Compound  Symmetry  System  Functional  Remark  Result
orthorhombic Mg2NbSb3  Cmcm  -  SCAN  doubtful: it includes the strain energy of another functional's geometry  heat of formation -0.11 eV/atom
Rb3NaCr2O8  P-3m1  -  r²SCAN  -  cell volume per atom 17.0 Å3/atom
monoclinic InGa2AlN2Sb2  Pm  -  r²SCAN  -  softest optical mode frequency at q = 0 (negative if unstable) 39.92 cm⁻¹
BaO2(001) with a LaGa2(10-12) overlayer  -  -  r²SCAN+rVV10  -  shortest film–substrate distance 1.92 Å; interface dipole potential 0.32 eV
hexagonal Ta2WNbP4  P-6m2  -  SevenNet-l3i5 (machine-learned potential)  -  elastic modulus C44 161.8 GPa; ν_VRH 0.284; longitudinal wave velocity of the polycrystalline aggregate 6.112 km s⁻¹; polycrystalline transverse sound velocity 3.356 km s⁻¹; Debye characteristic temperature from elastic data 445.2 K
tetragonal TiRhPtSn  I-4m2  -  r²SCAN  -  titanium site moment 0.41 μ_B; rhodium site moment 0.27 μ_B; platinum site moment 0.13 μ_B
monoclinic La8Co3Ag2  P2/m  -  r²SCAN  -  intraband plasma frequency 1.94 eV; Fermi-surface rms average of v_F 2.22 ×10⁵ m/s; product of resistivity and mean free path 31.4 ×10⁻¹⁶ Ω m²; smallest intraband plasma frequency 1.61 eV; plasma frequency along the direction where it is highest 2.35 eV; best-axis ρλ 22.3 ×10⁻¹⁶ Ω m²
tetragonal SrLaTe2  P4/mmm  -  r²SCAN+rVV10  -  bulk modulus 49 GPa
tetragonal BaMnAsF  P4/nmm  -  r²SCAN  -  magnetization M 0.00 μ_B/atom
tetragonal Ba2Cu2CoO2S2  I4/mmm  -  r²SCAN  -  Ba RMS displacement per axis at 0 K 0.036 Å; Cu RMS displacement per axis at 0 K 0.058 Å; Co RMS displacement per axis at 0 K 0.042 Å; O RMS displacement per axis at 0 K 0.063 Å; S RMS displacement per axis at 0 K 0.053 Å
orthorhombic Ti4Pt4Pb3Si  Pmm2  -  WC  -  calculated band-gap energy 0.63 eV
In8SbAs7  F-43m  dilute Mn solute  r²SCAN+rVV10  it replaces In; with a chemical potential of -0.4 eV for the replaced atom  ΔH_sol (elemental solute reference) 0.23 eV
C2/c Pd5B2(100) on P42/m La2Pd2O5(110)  -  -  r²SCAN+rVV10  this method failed a lab check: work of separation  interface separation energy 2.16 J/m²
monoclinic CaPa2Se6  C2/m  -  r²SCAN+rVV10  -  electron effective mass m* 13.00 mₑ
trigonal RhC6N6H3  P-31m  -  revTPSS  doubtful: it includes the strain energy of another functional's geometry  heat of formation 0.31 eV/atom
tetragonal Pd5Au  P4/mmm  -  HSE  -  elastic modulus C33 183.4 GPa; elastic modulus C44 52.30 GPa; ν_VRH 0.408; longitudinal wave velocity of the polycrystalline aggregate 4.038 km s⁻¹; polycrystalline transverse sound velocity 1.593 km s⁻¹; Debye characteristic temperature from elastic data 216.2 K
monoclinic zirconia  -  fluorine-magnesium pair (F_O–Mg_Zr)  HSE  -  metastable transition level ε(0/1−) measured from the VBM 0.75 eV; metastable transition level ε(0/1−) measured down from the CBM 4.45 eV
Sn5TeS4  Cmc21  -  r²SCAN  -  mass density 5.08 g/cc; signed distance to the hull of all other phases (positive above) 24 meV per atom; cohesive energy (E_coh) 3.46 eV/atom
Ir4B  R-3m  -  r²SCAN  -  cell volume per atom 13.3 Å3/atom
orthorhombic B4BiAsSb2  Amm2  -  RPA@r²SCAN  -  heat of formation 0.32 eV/atom
4H-silicon carbide  P63mc  -  r²SCAN  -  Si RMS displacement per axis at 298 K 0.049 Å; C RMS displacement per axis at 298 K 0.054 Å
trigonal CrNi3Sb4  P-3m1  -  r²SCAN  -  density of electronic states at ε_F 0.45 per eV per atom
Ra3Y2O5Cl2  I4/mmm  -  r²SCAN + SOC  -  energy separation of the spin-split valence bands 0.00 meV; valence-band linear Rashba/Dresselhaus spin-splitting coefficient 0.00 eV Å; conduction-band spin splitting 0.00 meV; spin-splitting coefficient α for conduction electrons 0.00 eV Å
Ba2Pd2Ga  R-3m  -  r²SCAN+rVV10  -  spectral width of the hyperbolic regime 0.00 eV; mean ε2 over 800–2500 nm (interband only, no Drude term) 21
monoclinic mercury sulfide (HgS)  C2/c  temperature: 600, bands: hse06, carriers: electrons, doping: 19  perturbation theory (r²SCAN)  -  ε_∞ (AMSET input) 6.7
tetragonal VFe6Sn  P4/mmm  -  r²SCAN  -  vanadium site moment -1.70 μ_B; tin site moment -0.07 μ_B
KNa4Pd3F12  Im-3  -  r²SCAN  -  palladium site moment 0.20 μ_B
CuGaRhO4  Imma  -  HSE  -  calculated band-gap energy 1.61 eV
tetragonal La2VIr3P4  P-4m2  -  r²SCAN  -  per-atom electron population of the occupied La(5d) states 2.3; centroid of the occupied La 5d PDOS (E_F = 0) -3.19 eV; per-atom electron population of the occupied La(4f) states 0.2; centroid of the occupied La 4f PDOS (E_F = 0) -2.02 eV; per-atom electron population of the occupied V(3d) states 4.0; centroid of the occupied V 3d PDOS (E_F = 0) -1.65 eV
cubic cesium hexachlorogermanate (Cs2GeCl6)  Fm-3m  sulfur-on-chlorine substitution (S_Cl)  r²SCAN+rVV10 with HSE06 band edges  -  zero-phonon line for hole capture in charge state -1 2.68 eV; relaxation energy for hole capture in charge state -1 0.68 eV; mean energy of the phonons coupled to hole capture by a centre of charge -1 30 meV; lower bound to the Huang-Rhys S factor for hole capture at a centre in charge state -1 22.7; classical barrier height E_b for nonradiative h⁺ capture at q = -1 1.48 eV; photoluminescence peak energy for radiative recombination of a valence-band hole with the defect in charge state -1 2.00 eV
tetragonal RaClF  P4/nmm  -  r²SCAN+rVV10  -  electron effective mass m* 0.54 mₑ
LaIr2Ge2  P4/nmm  -  r²SCAN  -  rms thermal displacement of La atoms parallel to c at 298 K 0.078 Å; r.m.s. amplitude of thermal vibration of La transverse to the c-axis at T = 298 K 0.082 Å; rms thermal displacement of Ir atoms parallel to c at 298 K 0.071 Å; r.m.s. amplitude of thermal vibration of Ir transverse to the c-axis at T = 298 K 0.075 Å; rms thermal displacement of Ge atoms parallel to c at 298 K 0.077 Å; r.m.s. amplitude of thermal vibration of Ge transverse to the c-axis at T = 298 K 0.076 Å